DFT results

formula	symmetry	method	result
ScRhNiSn	F-43m	BEEF-vdW	unit cell volume 262.2 Å³; number of atoms in the cell 16
Ba3InN3	P63/m	PET-OMat-S+D3(BJ) (machine-learned potential)	unit cell volume 338.2 Å³; number of atoms in the cell 14
CaMg3Cd12Te16	I-43m	HSEsol	unit cell volume 2196 Å³; number of atoms in the cell 64
calcium cobalt arsenide Ca₂Co₆As₅	I4/mmm	GGA-PBE	unit cell volume (26 atoms) 406.4 Å³